First-principles data

Au2BaSi2 in P4/nmm was studied in r²SCAN, where its interband contribution to ε2 at 0.5 eV equals 59, its interband contribution to ε2 at 0.75 eV equals 28, its interband contribution to ε2 at 1 eV equals 20, its interband contribution to ε2 at 1.25 eV equals 18, its interband contribution to ε2 at 1.5 eV equals 17 and its interband contribution to ε2 at 2 eV equals 13.
Within HSE, Sb on Ge's site in Cu2CdGeSe2S2 in Fmm2 is found to have a donor level (+/0) above Ev of 0.86 eV, a donor level (+/0) below Ec of 0.36 eV, an acceptor level (0/−) above Ev of 1.16 eV and an acceptor level (0/−) below Ec of 0.06 eV.
Ge2Ir2Ta in Pnnm was studied in r²SCAN, where its number of 5d electrons per tantalum atom in filled states equals 4.0, its Ta 5d-band center vs. EF (occupied states) equals -3.30 eV, its number of 5d electrons per iridium atom in filled states equals 7.9, its Ir 5d-band center vs. EF (occupied states) equals -3.99 eV, its number of 4s electrons per germanium atom in filled states equals 1.4 and its Ge 4s-band center vs. EF (occupied states) equals -9.75 eV.
Within GGA-PBEsol, Ru4Au5 in I4/mmm is found to have an elastic constant C33 of 336.1 GPa, an elastic constant C44 of 105.7 GPa, a Poisson's ratio (Voigt–Reuss–Hill average) of 0.344, a polycrystalline longitudinal sound velocity of 4.419 km s⁻¹, a polycrystalline transverse sound velocity of 2.156 km s⁻¹ and a Debye temperature derived from elastic moduli of 289.7 K.